Formula & Space group & Theory & Remark & Result \\
\hline
orthorhombic MgSnSeTe & Ima2 & DFT (r2SCAN) & - & cell volume V (16 atoms) 458.0 Å³ \\
rock-salt BaTe & Fm-3m & DFT (PBEsol) & - & cell volume V (Z = 4) 335.6 Å³ \\
Sn2Si4C5Ge & P3m1 & rev-vdW-DF2 & - & cell volume V 167.4 Å³; number of atoms in the cell 12 \\
monoclinic ZnCdAt4 & P2/m & HSE06+D3 & - & cell volume V (6 atoms) 225.4 Å³; volume per atom 37.56 Å³ \\
Sn3SSe2 & Immm & PET-OMat-S (machine-learned potential) & - & cell volume V 322.2 Å³; number of formula units Z 2; volume per atom 26.85 Å³ \\
monoclinic Sr3CaAu2P2 & Cm & DFT (PBEsol) & doubtful: it relaxed to a cell whose proportions differ from the given one's by over 8% & cell volume V (16 atoms) 468.3 Å³ \\
CsCl-type MnHg & Pm-3m & PET-OMat-S (machine-learned potential) & - & cell volume V (Z = 1) 36.97 Å³ \\
ZrNbN2 & Pmmn & DFT (r2SCAN) & - & cell volume V 90.51 Å³; number of atoms in the cell 8 \\
tetragonal CaPdRuGe2 & I-4m2 & SCAN & - & cell volume V 179.2 Å³; number of atoms in the cell 10; volume per atom 17.92 Å³ \\
tetragonal TiAgAuGa & P4/nmm & hybrid DFT (HSE06) & - & cell volume V (8 atoms) 136.2 Å³ \\
trigonal Ti2VC3 & P-3m1 & PET-OMAD-S (machine-learned potential) & - & cell volume V (Z = 1) 56.74 Å³ \\
2H-silver indium oxide & - & hybrid DFT (HSE06) & - & cell volume V 118.9 Å³; number of formula units Z 2 \\
tetragonal Ti4CoCu3 & I4mm & DFT (r2SCAN) & - & cell volume V 221.4 Å³; number of atoms in the cell 16 \\
orthorhombic Pr2CoCu3B4 & C222 & DFT (PBEsol) & - & cell volume V 248.4 Å³; number of atoms in the cell 20 \\
monoclinic SrPbI4 & P2/c & r2SCAN+rVV10 & - & cell volume V (Z = 2) 506.8 Å³ \\
orthorhombic Pd3Ag3Au2 & Pmmm & DFT (r2SCAN) & - & cell volume V (Z = 1) 130.9 Å³; volume per atom 16.36 Å³ \\
zinc blende gallium(III) phosphide & - & PET-OMat-S (machine-learned potential) & - & cell volume V 166.9 Å³; number of formula units Z 4 \\
Hf(CN2)2 & Pbcn & DFT (r2SCAN) & - & cell volume V (Z = 4) 452.2 Å³ \\
cubic MnNi2P & Fm-3m & DFT (LDA) & - & cell volume V 170.7 Å³; number of formula units Z 4 \\
K2PbCl6 & P-3m1 & PET-OMat-S (machine-learned potential) & - & cell volume V (9 atoms) 297.5 Å³ \\
monoclinic Cr2HfTiN4 & P2/m & PET-OMat-S (machine-learned potential) & - & cell volume V (8 atoms) 77.72 Å³ \\
rhombohedral Li2TaNbO6 & R3 & RPBE & - & cell volume V (hexagonal axes, 30 atoms) 357.1 Å³; volume per atom 11.90 Å³ \\
monoclinic Y4SbAsS2 & P2/m & DFT (r2SCAN) & - & cell volume V 193.4 Å³; number of formula units Z 1; volume per atom 24.18 Å³ \\
Nb3VIr4 & I4/mmm & PET-OMAD-S (machine-learned potential) & - & cell volume V (Z = 2) 241.1 Å³ \\
monoclinic Cs4As3Cl3 & Cm & DFT (PBEsol) & - & cell volume V (Z = 2) 805.1 Å³ \\
monoclinic ZrMoSe2Te2 & Cm & PBE+D3(BJ) & - & cell volume V (12 atoms) 286.2 Å³ \\
Ba2CmMoO6 & P-1 & r2SCAN+U & - & cell volume V (10 atoms) 154.5 Å³; volume per atom 15.45 Å³ \\
rhombohedral HfZn3Ga3 & R-3m & DFT (PBEsol) & - & cell volume V (hexagonal axes) 366.0 Å³; number of atoms in the cell 21 \\
tetragonal LaLuAl2O6 & I-42m & DFT (PBEsol) & - & cell volume V 208.0 Å³; number of formula units Z 2; volume per atom 10.40 Å³ \\
tetragonal HfZrN2 & P4/mmm & DFT (PBEsol) & - & cell volume V 46.40 Å³; number of formula units Z 1 \\
rhombohedral PbSn(BO3)2 & R-3 & DFT (r2SCAN) & - & cell volume V (hexagonal axes, Z = 3) 363.6 Å³ \\
hexagonal zirconium(III) bromide (ZrBr3) & P6_3/mcm & optB88-vdW & - & cell volume V 246.1 Å³; number of atoms in the cell 8 \\